[Boltzmann equation in r²SCAN+rVV10, with Cd's mass set to 65.4] Cd4TeSe3 (R3m), temperature: 300, grain: 20, mass of: Cd, mass: 65.4: mean lattice thermal conductivity in grains of 20 nm at 300 K by the Boltzmann equation in r2SCAN, with one element's mass changed = 1.49 W/(m K)